[r²SCAN] NaPCO (space group R3m) (remark: doubtful): average distance from each atom to its closest neighbor = 1.648 Å, a = 4.160 Å, lattice parameter c = 16.19 Å, average distance from the P site to its first coordination shell = 1.579 Å
[r²SCAN] ScGe (space group Cmcm), (010) surface: surface energy γ = 1.08 J/m2